Calculated properties

We ran DFT-r2SCAN on CaTa2O6 (Pnma) (at 600 K) and found that its lattice thermal conductivity (a) is 2.4 W/(m K), its lattice thermal conductivity (b) is 5.0 W/(m K) and its lattice thermal conductivity (c) is 2.1 W/(m K).

We ran DFT-r2SCAN on Ho3Ir (Pnma) and found that its mean Bader basin volume (Ho) is 22.6 Å³ and its mean Bader basin volume (Ir) is 36.3 Å³.

When ZnCd3Te4 (No. 215) (300 K) is calculated with r2SCAN+rVV10, the median free path (heat carriers) is 100 nm, the median speed (heat carriers) is 1.6 km/s and the median lifetime (heat carriers) is 68 ps.

When La3Se5 (P63/mcm) is calculated with r2SCAN+rVV10, the mean Bader charge (La) is 1.82 e and the mean Bader charge (Se) is -1.09 e.

We ran M08-HX on rhombohedral Al4C3 (R-3m) (+3.38% shear strain between [1-100] and [0001]) and found that its calculated smallest direct gap is 5.338 eV.

When the 119Sn Mössbauer spectrum of SnY4Te2Se (No. 10) is calculated with r2SCAN+rVV10, the isomer shift against CaSnO3 or SnO2 (Sn) is 1.86 mm/s, the quadrupole splitting (Sn) is -0.07 mm/s, the field gradient Vzz (Sn) is 0.81 ×10²¹ V/m² and the field gradient's asymmetry (Sn) is 0.70.

We ran r2SCAN+rVV10 and r2SCAN on BaBi2F12 (P-1) and found that its strongest infrared line is 538 cm-1, its strongest infrared line's intensity is 403 km/mol, its total infrared intensity is 2413 km/mol and its highest polar longitudinal frequency is 617 cm-1.

We ran r2SCAN+rVV10 on FeCo (110)/Au (110) and found that its work of separation is 3.35 J/m², its shortest distance across is 2.57 Å and its contact potential is -0.104 eV.